| crystal | space group | system | theory | result |
|---|---|---|---|---|
| PdP2 (palladium diphosphide) | C2/c | uniaxially strained by -1.6% along [001] | r²SCAN | energy relative to the unstrained cell 4.237 meV/atom; uniaxial stress, positive in tension -5.015 GPa |
| Na2CuAs | Cmcm | [001] axis strained by +2%, remaining dimensions unchanged | r²SCAN | energy relative to the unstrained cell 1.651 meV/atom; uniaxial stress, positive in tension 1.237 GPa |
| Si3Ge2Sn | P3m1 | [0001] axis strained by -2.4%, remaining dimensions unchanged | SCAN+rVV10 | energy relative to the unstrained cell 7.326 meV/atom; uniaxial stress, positive in tension -4.384 GPa |
| In4GaP3Sb2 | R3m | +0.8% (11-20) biaxial strain | SOGGA | energy relative to the unstrained cell 1.076 meV/atom; mean in-plane stress, positive in tension 0.836 GPa |
| ZnHgS2 | Pmn21 | -0.75% (001) biaxial strain | PET-OMAD-S (machine-learned potential) | energy relative to the unstrained cell 0.538 meV/atom; mean in-plane stress, positive in tension -0.517 GPa |
| InGaBP3 | P63mc | -1% (0001) biaxial strain | r²SCAN+rVV10 | energy relative to the unstrained cell 2.245 meV/atom; mean in-plane stress, positive in tension -1.951 GPa |
| InAl5N4As2 | R3 | +0.8% biaxial strain in the (0001) plane | vdW-DF3-opt2 | energy relative to the unstrained cell 1.523 meV/atom; mean in-plane stress, positive in tension 1.930 GPa |
| MgHg2ZnSe4 | R3m | uniaxially strained by +2.4% along [0001] | SevenNet-0 (machine-learned potential) | energy relative to the unstrained cell 2.811 meV/atom; uniaxial stress, positive in tension 1.365 GPa |